First-principles data

| Formula | Space group | Functional | L* (CIELAB colour) | CIE 1976 a* coordinate | CIE 1976 b* coordinate | C* |
|---|---|---|---|---|---|---|
| PtSc2Se | Cmcm, orthorhombic | DFT (r2SCAN) | 67 | -1 | 0.00 | 1 |